DFT results

- Al1 Fe2 Mo1 (I4/mmm): DFT-PBE net magnetic moment 0.00 μB/formula unit
- N4 Sn2 Ta1 Y1 (C2/m): r2SCAN+rVV10 magnetic moment 0.00 μB/formula unit
- Cu2 P2 Pu1 (P-3m1): DFT (r2SCAN) magnetic moment per formula unit 0.00 μB
- O6 Os1 Pu1 Rb1 (Imma): DFT (r2SCAN) total magnetic moment 3.34 μB/formula unit
- Cr1 Cs2 F6 Na1 (Fm-3m): DFT (r2SCAN) magnetic moment 3.0 μB/formula unit
- monoclinic WO2: vdW-DF-cx net magnetic moment 0.00 μB/formula unit
- ScThS3 (Cmcm): r2SCAN+rVV10 net magnetic moment 0.00 μB/formula unit
- KSbO3-type Bi3Ru3O11: DFT (r2SCAN) (remark: the magnetic order is undecided) magnetic moment 0.64 μB/formula unit
- B2 ZrRu (Pm-3m): PBE+D3 total magnetic moment 0.00 μB per formula unit
- Pa2Co3Si (P63/mmc): DFT (r2SCAN) magnetic moment per formula unit 0.00 μB
- tetragonal Sr3Ru2O7: DFT-PBE magnetic moment 3.98 μB/formula unit
- Ac1 Nb1 O4 (I4_1/a): DFT (r2SCAN) magnetic moment per formula unit 0.00 μB
- Hf2ZnGa3 (Cmmm): DFT (r2SCAN) magnetic moment per formula unit 0.00 μB
- Ag2 O3 Si1 (P2_12_12_1): DFT (r2SCAN) magnetic moment per formula unit 0.00 μB
- LiAu3Sn4 (P63mc): DFT (r2SCAN) total magnetic moment 0.00 μB per formula unit
- Cl4 Hg1 Na2 (Imma): DFT (r2SCAN) total spin moment 0.00 μB/formula unit
- Ni9Cu3Ge4P2 (P-62m): DFT (r2SCAN) total spin moment per formula unit 0.00 μB
- NaLiSr6Ir2O12 (R32): DFT-PBEsol (remark: another spin order may be lower) net magnetic moment per formula unit 4.00 μB
- B6 Cs1 O12 Ta1 (R-3): r2SCAN+rVV10 net moment 0.00 μB per formula unit
- K2NaZnF6 (Fm-3m): DFT (r2SCAN) net magnetic moment 1.0 μB per formula unit
- Al1 O6 Y3 (Cmc2_1): DFT (r2SCAN) net moment per formula unit 0.00 μB
- V4GaSiC2 (P-6m2): DFT (r2SCAN) net moment 0.00 μB per formula unit
- Sc2NCl2 (R-3m): r2SCAN+rVV10 magnetic moment 0.00 μB per formula unit
- As2 Ga2 K1 Si4 Zr8 (Cmmm): DFT (r2SCAN) net moment per formula unit 0.00 μB